First-principles data

tetragonal ZnGa2Se4 (P-42m, no. 111), holes in the valence band by r2SCAN with spin–orbit coupling => absolute Seebeck coefficient S(T = 900 K) at doping level N = 1e+18 cm⁻³ 749 uV/K, absolute Seebeck coefficient S(T = 900 K) at doping level N = 1e+19 cm⁻³ 551 uV/K, absolute Seebeck coefficient S(T = 900 K) at doping level N = 1e+20 cm⁻³ 355 uV/K, absolute Seebeck coefficient S(T = 900 K) at doping level N = 1e+21 cm⁻³ 177 uV/K